DFT results

r2SCAN meta-GGA predicts that BaPt(BO3)2 (R-3) has a vibrational entropy at 50 K of 15 J/(mol K), a vibrational entropy at 100 K of 49 J/(mol K), a vibrational entropy at 200 K of 114 J/(mol K), a vibrational entropy at 298 K of 170 J/(mol K), a vibrational entropy at 600 K of 301 J/(mol K) and a vibrational entropy at 1000 K of 415 J/(mol K).
r2SCAN meta-GGA predicts that Ba2Zn3Al4Si (P-4m2) has an energy above the hull (EAH) of 46 meV atom⁻¹, an E_coh of 3.02 eV per atom, a N(EF) of 0.32 per eV per atom, a bare Sommerfeld coefficient of 7.5 mJ/(mol K²) and a crystal density of 4.56 g cm⁻³.
PBEsol+DMFT predicts that Zr4TiTaN6 (Amm2) (biaxially strained by -2% in the (100) plane) has an electronic specific-heat coefficient γ of 10.44 mJ/(mol K²).
Measurements on Sc7As3 (tetragonal, I4/mcm) find a density of 4.31 g/cm³ (X-ray density, X-ray diffraction). r2SCAN meta-GGA predicts that Sc7As3 (P63mc) has an energy above the hull (EAH) of 0.0 meV atom⁻¹, an E_coh of 4.68 eV per atom, a N(EF) of 0.47 per eV per atom, a bare Sommerfeld coefficient of 11.0 mJ/(mol K²) and a crystal density of 4.27 g cm⁻³.
r2SCAN meta-GGA predicts that HfTiCoIr (F-43m) has an energy above the hull (EAH) of 30 meV atom⁻¹, an E_coh of 6.43 eV per atom, a N(EF) of 0.57 per eV per atom, a bare Sommerfeld coefficient of 5.40 mJ/(mol K²), a crystal density of 12.71 g cm⁻³ and a ΔHf (incl. SOC) of -0.716 eV per atom.
r²SCAN+rVV10 gives Ba4TeSeS2 (P2/m) a vibrational entropy at 50 K of 56.8 J/(mol K), a vibrational entropy at 100 K of 148.8 J/(mol K), a vibrational entropy at 200 K of 271.2 J/(mol K), a vibrational entropy at 298 K of 348.0 J/(mol K), a vibrational entropy at 600 K of 485.6 J/(mol K) and a vibrational entropy at 1000 K of 587.2 J/(mol K).
r2SCAN meta-GGA predicts that Y8PtGa2 (C2/m) has an energy above the hull (EAH) of 83 meV atom⁻¹, an E_coh of 4.52 eV per atom, a N(EF) of 0.72 per eV per atom, a bare Sommerfeld coefficient of 18.6 mJ/(mol K²), a crystal density of 5.82 g cm⁻³ and a ΔHf (incl. SOC) of -0.487 eV per atom.
r2SCAN meta-GGA predicts that Ag4Zn2Al5 (C2/m) has an energy above the hull (EAH) of 32 meV atom⁻¹, an E_coh of 2.95 eV per atom, a N(EF) of 0.19 per eV per atom, a bare Sommerfeld coefficient of 5.1 mJ/(mol K²) and a crystal density of 6.38 g cm⁻³.
r2SCAN meta-GGA gives LaScGaAl (F-43m) an energy above the hull (EAH) of 134 meV atom⁻¹, an E_coh of 4.06 eV per atom, a N(EF) of 0.41 per eV per atom, a bare Sommerfeld coefficient of 3.84 mJ/(mol K²) and a crystal density of 5.04 g cm⁻³.
PBEsol+DMFT gives AgNi2InSb (P3m1) (lattice parameters set to CoNi2InSb values) an electronic specific-heat coefficient γ of 4.300 mJ/(mol K²).
In experiments on LaHg3 (P63/mmc), the density is 12.3 g/cm³ (Ni3Sn type, hexagonal, X-ray density, calculated from measured cell). r2SCAN meta-GGA gives LaHg3 (P63/mmc) an energy above the hull (EAH) of 0.0 meV atom⁻¹, an E_coh of 1.84 eV per atom, a N(EF) of 0.65 per eV per atom, a bare Sommerfeld coefficient of 6.08 mJ/(mol K²), a crystal density of 11.85 g cm⁻³ and a ΔHf (incl. SOC) of -0.558 eV per atom.
r2SCAN meta-GGA gives La2RuAl3 (R-3m) an energy above the hull (EAH) of 71 meV atom⁻¹, an E_coh of 4.66 eV per atom, a N(EF) of 0.67 per eV per atom, a bare Sommerfeld coefficient of 9.48 mJ/(mol K²) and a crystal density of 6.10 g cm⁻³.